Calculated properties

Formula  Symmetry  Theory  Remark  Configurational energy (I$\bar{4}$2m ordering taken as zero) [meV/atom]
NaHg2GaS4  C2  HSE06  doubtful: it includes the strain energy of another functional's geometry  23.56
In3AlSb4  Pmm2  PET-OMat-S (machine-learned potential)  -  2.277